[DFT (PBEsol)] TaP (I4₁md), at 2 GPa: min. optical phonon freq. at Γ (imag. as negative) = 145.3 cm-1, average linear thermal expansion coefficient at 300 K = 4.824 10⁻⁶/K, thermodynamic Grüneisen parameter γth at 300 K = 1.407, heat capacity at constant pressure (300 K) = 43.12 J/(mol K), entropy at 298.15 K = 47.52 J/(mol K)
[PET-OMAD-S (machine-learned potential)] Ta₃NbC₄ (P4/mmm): min. optical phonon freq. at Γ (imag. as negative) = 90.95 cm-1, average linear thermal expansion coefficient at 300 K = 6.492 10⁻⁶/K, CTE perpendicular to c at 300 K = 6.343 10⁻⁶/K, linear thermal expansion coefficient parallel to the c axis at 300 K = 6.790 10⁻⁶/K, thermodynamic Grüneisen parameter γth at 300 K = 2.076, heat capacity at constant pressure (300 K) = 149.84 J/(mol K)
[DFT (PBEsol)] L21 ZrNi₂Sn: min. optical phonon freq. at Γ (imag. as negative) = 105.9 cm-1, average linear thermal expansion coefficient at 300 K = 13.75 10⁻⁶/K, thermodynamic Grüneisen parameter γth at 300 K = 2.544, heat capacity at constant pressure (300 K) = 100.44 J/(mol K), entropy at 298.15 K = 154.40 J/(mol K)
[DFT (PBEsol)] Co₂ZrSi₂ (I4/mmm), at 5 GPa: min. optical phonon freq. at Γ (imag. as negative) = 183.9 cm-1, average linear thermal expansion coefficient at 300 K = 6.521 10⁻⁶/K, thermodynamic Grüneisen parameter γth at 300 K = 1.580, heat capacity at constant pressure (300 K) = 107.20 J/(mol K), entropy at 298.15 K = 109.50 J/(mol K)